compound, symmetry, method, result
InIrMgNi, F-43m, PBEsol, unit-cell volume 240.6 Å³; number of formula units Z 4; volume per atom 15.04 Å³
CeNiSn, Pnma, PBEsol, volume of the conventional unit cell (12 atoms) 244.1 Å³
Nb5Pd2, Fmmm, r2SCAN+rVV10, unit cell volume 470.7 Å³; number of formula units Z 4
CuLiMn4Pt2, C222, PBEsol, cell volume (16 atoms) 205.7 Å³